Simulation summary

Compound, Symmetry, Method, Cell volume V (Z = 1) [Å³], Volume per atom [Å³]
Ti5Au, P4/mmm, DFT-HSE06, 102.9, 17.15